Simulation summary

1. NbNiPt (space group C2/c): DFT-HSE06 cell volume V 171.3 Å³, number of formula units Z 4